| Formula | Symmetry | Functional | Result |
|---|---|---|---|
| Ru2CuAl3 | P4/mmm | hybrid DFT (HSE06) | conventional cell volume (6 atoms) 79.17 Å³ |
| Li3NbO4 | I-43m | r²SCAN+rVV10 | conventional cell volume 584.2 Å³; number of atoms in the cell 64 |
| LaEuAsSe | P4/mmm | r²SCAN+rVV10 | conventional cell volume (Z = 1) 114.7 Å³; volume per atom 28.67 Å³ |
| TmZnSn | P63/mmc | MACE-MPA-0 (machine-learned potential) | conventional cell volume 133.3 Å³; number of formula units Z 2 |
| La2MgIr4Sb3 | P-4m2 | DFT (r2SCAN) | conventional cell volume (10 atoms) 212.3 Å³; volume per atom 21.23 Å³ |
| HfZrN2 | P-6m2 | DFT-LDA | conventional cell volume (4 atoms) 45.23 Å³ |
| Nb6NiC4 | Cmcm | DFT (r2SCAN) | conventional cell volume (44 atoms) 557.0 Å³ |
| Ni | Im-3m | SevenNet-0 (machine-learned potential) | conventional cell volume (2 atoms) 21.72 Å³ |
| AlB2N2P | I-4m2 | DFT (r2SCAN) | conventional cell volume 112.2 Å³; number of formula units Z 2; volume per atom 9.351 Å³ |
| rock-salt KF | - | MACE-MPA-0+D3(BJ) (machine-learned potential) | conventional cell volume (8 atoms) 153.2 Å³ |
| HfTiO4 | C2/m | RPBE | conventional cell volume (24 atoms) 318.0 Å³ |
| InGa2Al2P5 | I-4m2 | PET-MAD-S 1.6 (machine-learned potential) | conventional cell volume (20 atoms) 427.7 Å³; volume per atom 21.39 Å³ |
| h-YMnO3 | P6_3cm | vdW-DF2 | conventional cell volume (Z = 6) 394.8 Å³; volume per atom 13.16 Å³ |
| CaMg15Si8 | F-43m | DFT (r2SCAN) | conventional cell volume (Z = 4) 2092 Å³ |
| HgZnS2 | P3m1 | DFT (PBE) | conventional cell volume 93.48 Å³; number of atoms in the cell 4 |
| CuO | P3m1 | SevenNet-0 (machine-learned potential) | conventional cell volume 116.3 Å³; number of atoms in the cell 10; volume per atom 11.63 Å³ |
| SrPdF4 | P4_2/mmc | r²SCAN+rVV10 | conventional cell volume (12 atoms) 202.8 Å³; volume per atom 16.90 Å³ |
| GeSi3 | P2/m | DFT (PBE) | conventional cell volume 169.1 Å³; number of formula units Z 2; volume per atom 21.14 Å³ |
| ferroelectric LiTaO3 | R3c | PET-MAD-S 1.6+D3(BJ) (machine-learned potential) | conventional cell volume (hexagonal axes) 310.3 Å³; number of atoms in the cell 30 |
| In2AlGaSe6 | P1 | DFT (r2SCAN) | conventional cell volume 275.2 Å³; number of atoms in the cell 10 |
| YAl2 | Fd-3m | DFT-LDA | conventional cell volume 463.0 Å³; number of atoms in the cell 24 |
| Cs2Cd3S4 | C222 | DFT (r2SCAN) | conventional cell volume (54 atoms) 1617 Å³ |
| chalcopyrite CdSnP2 | I-42d | MACE-MPA-0 (machine-learned potential) | conventional cell volume (16 atoms) 420.3 Å³ |
| InSb31O48 | P1 | r²SCANh | conventional cell volume (Z = 1) 1362 Å³; volume per atom 17.02 Å³ |